DFT results

Task: estimate the r2SCANh result for tetragonal CuCd2AlSe4 (space group I-42m).
Answer: unit cell volume (16 atoms) 399.2 Å³

Q: What does DFT (PBE) give for HfSiSe (space group P4/nmm)?
A: The cell volume is 109.1 Å³ and the number of atoms in the cell is 6.

Task: estimate the DFT (PBEsol) result for tetragonal In2GaAlSb4 (space group I-4).
Answer: unit cell volume 503.4 Å³ and number of formula units Z 2

Task: estimate the r2SCAN meta-GGA result for Ba3Al4Ge4 (space group Immm).
Answer: unit cell volume (22 atoms) 558.6 Å³

Task: estimate the r2SCAN+rVV10 result for tetragonal SrAg2Ta2O7 (space group I4/mmm).
Answer: cell volume 329.5 Å³, number of formula units Z 2 and volume per atom 13.73 Å³

Task: estimate the PBE+U result for KFeSiO4 (space group Pna21).
Answer: unit cell volume (28 atoms) 449.7 Å³

Task: estimate the DFT (PBE) result for orthorhombic TiO2 (space group Pnma).
Answer: cell volume V (12 atoms) 204.1 Å³ and volume per atom 17.01 Å³

Task: estimate the SevenNet-l3i5 (machine-learned potential) result for cubic WCr2 (space group Fd-3m).
Answer: volume of the unit cell 315.8 Å³ and number of atoms in the cell 24

Q: What does rigid-ion Morse (force field) give for trigonal BaAl2Ge2O8 (space group P-3)?
A: The unit-cell volume (Z = 1) is 200.1 Å³.

Task: estimate the r2SCAN meta-GGA result for orthorhombic MnAl3Ge (space group Pmm2).
Answer: unit cell volume (Z = 16) 1289 Å³

Task: estimate the r2SCAN+rVV10 result for rhombohedral LuAuO2 (space group R-3m).
Answer: volume of the conventional unit cell (hexagonal axes) 186.8 Å³ and number of formula units Z 3

Task: estimate the r2SCAN meta-GGA result for tetragonal Zn5Ga4 (space group I4/mmm).
Answer: unit cell volume 295.6 Å³ and number of atoms in the cell 18

Task: estimate the r2SCAN+SOC result for trigonal Ga3AlAs2Sb2 (space group P3m1).
Answer: cell volume 206.2 Å³, number of formula units Z 1 and volume per atom 25.77 Å³

Q: What does r2SCAN meta-GGA give for tetragonal Pb4PBiO (space group I4mm)?
A: The volume of the unit cell (Z = 2) is 390.0 Å³.

Task: estimate the SevenNet-0 (machine-learned potential) result for tetragonal Ca2Hf2Ni11Pd (space group I4/mmm).
Answer: cell volume V 441.2 Å³ and number of atoms in the cell 32

Task: estimate the r2SCAN meta-GGA result for orthorhombic AgSn4 (space group Ccce).
Answer: volume of the conventional unit cell (Z = 4) 515.0 Å³